compound & space group & case & theory & cubic forces at classical thermal displacements percent of harmonic & four phonon percent of heat carrying phonons scattering & tunnelling percent of conductivity \\
\hline
Sr$_{3}$Mg$_{2}$Cu$_{2}$P$_{4}$ & P$\bar{3}$m1 & at 600 K & DFT (r2SCAN) & 27 & 12 & 9 \\
CoAs$_{2}$O$_{6}$ & P$\bar{3}$1m & at 600 K & r2SCAN+U & 14 & 9 & 5 \\
Ga$_{7}$S$_{10}$ & R32 & at 600 K & DFT (r2SCAN) & 24 & 12 & 9 \\
SnGe$_{3}$O$_{8}$ & Immm & at 600 K & DFT (r2SCAN) & 15 & 8 & 7 \\
LaOS & Cmce & at 600 K & DFT (r2SCAN) & 23 & 9 & 11 \\
YAlCO & P6$_{3}$mc & at 600 K & DFT (r2SCAN) & 20 & 6 & 3 \\
SrIn$_{2}$As$_{2}$ & P6$_{3}$/mmc & at 600 K & r2SCAN+rVV10 & 27 & 13 & 5 \\
CuCd$_{2}$(PO$_{4}$)$_{2}$ & P$\bar{1}$ & at 300 K & DFT (r2SCAN) & 14 & 16 & 6 \\